Calculated properties

We ran AM05 on tungsten telluride (WTe2) [Pa-3, cubic] and found that its volume of the unit cell (12 atoms) is 287.1 Å³.
We ran MS2 on hcp technetium and found that its cell volume V is 28.16 Å³ and its number of atoms in the cell is 2.
When BaSr5O6 [P4/mmm] is calculated with HSE06, the conventional cell volume is 214.3 Å³ and the number of atoms in the cell is 12.
We ran EAM (force field) on Ti6W5Al [Immm, orthorhombic] and found that its unit cell volume (24 atoms) is 404.1 Å³.
When cubic Laves phase EuRh2 is calculated with r2SCAN, the unit-cell volume is 437.5 Å³, the number of atoms in the cell is 24 and the volume per atom is 18.23 Å³.
We ran PBEsol on KGaH [C2/m, monoclinic] and found that its cell volume is 254.5 Å³ and its number of formula units Z is 4.
We ran r²SCAN+U on NaU3O8 [R-3, rhombohedral] and found that its volume of the conventional unit cell (hexagonal axes) is 464.0 Å³, its number of formula units Z is 3 and its volume per atom is 12.89 Å³.
When RuAl5 [P-62m, hexagonal] is calculated with MACE-MPA-0 (machine-learned potential), the unit cell volume (Z = 1) is 87.84 Å³.
We ran PET-OMAD-S (machine-learned potential) on In3AlPSb3 [Pmm2, orthorhombic] and found that its unit cell volume is 245.5 Å³ and its number of formula units Z is 1.
When CaLa2O2 [I4/mmm, tetragonal] is calculated with MACE-MPA-0 (machine-learned potential) (remark: doubtful: it relaxed to a cell whose proportions differ from the given one's by over 8%), the volume of the unit cell is 288.7 Å³ and the number of atoms in the cell is 10.
We ran rev-vdW-DF2 on Mo2GaC MAX phase and found that its unit-cell volume (Z = 2) is 105.9 Å³ and its volume per atom is 13.24 Å³.
We ran PBEsol on Au2Sn [P4/nmm, tetragonal] and found that its conventional cell volume (Z = 2) is 120.3 Å³.
We ran LDA on BaSrCuAs2 [Cmc2_1, orthorhombic] and found that its volume of the conventional unit cell is 524.0 Å³ and its number of formula units Z is 4.
When NaTl-type LiCd [Fd-3m, cubic] is calculated with PBE, the unit cell volume (16 atoms) is 305.7 Å³ and the volume per atom is 19.10 Å³.
When L12 TmAl3 is calculated with CHGNet 0.3.0 (machine-learned potential), the unit-cell volume is 75.01 Å³ and the number of formula units Z is 1.
We ran vdW-DF-cx on KPb2 [Fd-3m, cubic] (remark: doubtful: the k-mesh, or the interpolation on it, may be too coarse) and found that its unit cell volume is 832.1 Å³, its number of formula units Z is 8 and its volume per atom is 34.67 Å³.
When wurtzite BeTe [P63mc] is calculated with PET-OMAD-S (machine-learned potential), the unit cell volume is 88.51 Å³ and the number of atoms in the cell is 4.
When HfMoV2O8 [P2, monoclinic] is calculated with PET-OMat-S (machine-learned potential), the volume of the unit cell (Z = 1) is 151.9 Å³.
We ran PBEsol on Fe3Co2 [I4/mmm] and found that its volume of the unit cell is 109.9 Å³, its number of formula units Z is 2 and its volume per atom is 10.99 Å³.
When BiAlS [C2/m] is calculated with r²SCAN+rVV10, the conventional cell volume (12 atoms) is 337.4 Å³ and the volume per atom is 28.12 Å³.
We ran MACE-MPA-0+D3(BJ) (machine-learned potential) on LiBSiO4 [I-4] and found that its unit-cell volume (14 atoms) is 133.0 Å³.
We ran PET-MAD-S 1.6 (machine-learned potential) on CuGa2AsS2 [I-4m2, tetragonal] and found that its unit cell volume (Z = 2) is 241.2 Å³.
When BeZn2S3 [P3m1, trigonal] is calculated with MACE-MPA-0 (machine-learned potential), the cell volume (Z = 1) is 109.7 Å³ and the volume per atom is 18.29 Å³.
When CuCOBr [Pmn2_1, orthorhombic] is calculated with HSE06+D3, the cell volume V is 169.2 Å³ and the number of formula units Z is 2.